Computed values

| crystal | space group | functional | result |
|---|---|---|---|
| AgAlSeS | No. 24 | MACE-MPA-0 (machine-learned potential) | cell volume V (Z = 4) 376.2 Å³; volume per atom 23.52 Å³ |
| GaMo₄S₈ | No. 216 | DFT-r2SCAN | cell volume V (Z = 4) 938.6 Å³; volume per atom 18.05 Å³ |
| MoSSe | No. 187 | DFT (LDA) | cell volume V (6 atoms) 109.1 Å³ |
| Y₆Ge₃Se₂S | No. 12 | DFT (LDA) | cell volume V 545.5 Å³; number of formula units Z 2 |
| ScGa₂Al₃N₆ | No. 8 | MACE-MPA-0 (machine-learned potential) | cell volume V 277.1 Å³; number of atoms in the cell 24 |
| RbYSe₂ | No. 166 | WC | cell volume V (hexagonal axes) 355.2 Å³; number of formula units Z 3 |
| sigma-Ta₂Al | No. 136 | DFT-PBE | cell volume V (30 atoms) 515.4 Å³ |
| Sr(BF₄)Br | No. 31 | DFT-r2SCAN | cell volume V (14 atoms) 216.7 Å³ |
| Zn₇S₂Se₂Te₃ | No. 160 | DFT-PBEsol | cell volume V (hexagonal axes) 997.7 Å³; number of formula units Z 3 |
| ordered Mg₀.₂₅Zn₀.₇₅Te | No. 215 | DFT-PBEsol | cell volume V (8 atoms) 233.9 Å³ |
| CrNbRuSe6 | P-1 | r2SCAN+rVV10 | cell volume V (18 atoms) 379.8 Å³ |
| CaSr2InO | P4/mmm | DFT-r2SCAN | cell volume V (5 atoms) 132.5 Å³ |